Computed values

| formula | theory | remark | density ρ [g/cm3] |
|---|---|---|---|
| Fe–Co–W–B metallic glass (61 at.% Fe, 19 at.% Co, 5 at.% W and 15 at.% B) | DFT-r2SCAN | a learned potential made the glass | 8.47 |